Simulation summary

Zr3B2N2 (R-3m), dilute Cu impurity / r2SCAN / dissolution energy of copper: 0.38 eV / ΔH_sol(Cu) at saturation: 0.51 eV / relaxation volume of the Cu solute: 8.2 Å³ / heat of solution at saturation minus that from the element: 0.14 eV